DFT results

Task: estimate the r2SCAN result for Tc2WSi (Fm-3m, No. 225).
Answer: magnetic moment 0.00 μB/formula unit

Task: estimate the r2SCAN result for Al6Sb4O15 (P3).
Answer: magnetic moment 0.00 μB/formula unit

Task: estimate the r2SCAN+rVV10 result for Sb2Te2S (R-3m, No. 166).
Answer: magnetic moment 0.00 μB/formula unit

Q: What does PBE give for Sc2MgO4 (Imma, No. 74)?
A: The magnetic moment is 0.00 μB/formula unit.

Task: estimate the PBEsol result for W3VS6Se2 (P3m1) (remark: another spin order may be lower).
Answer: magnetic moment 0.84 μB/formula unit

Task: estimate the r2SCAN+rVV10 result for GaAcO3 (R3m, No. 160).
Answer: magnetic moment 0.00 μB/formula unit

Q: What does r2SCAN+rVV10 give for LiGe3SbSe5 (R3m)?
A: The magnetic moment is 0.00 μB/formula unit.

Task: estimate the PBEsol result for Ni5Cr (F-43m, No. 216) (remark: not the ground state).
Answer: magnetic moment 1.27 μB/formula unit

Task: estimate the r2SCAN+rVV10 result for Co2Y2Se5 (Immm, No. 71).
Answer: magnetic moment 0.00 μB/formula unit

Q: What does r2SCAN give for SnAlNb12Sb2 (Fm-3, No. 202)?
A: The magnetic moment is 0.00 μB/formula unit.

Q: What does SCAN give for Tl2Nb2O7 (Imma)?
A: The magnetic moment is 0.00 μB/formula unit.

Q: What does r2SCAN give for Ba5Au (Cm)?
A: The magnetic moment is 0.86 μB/formula unit.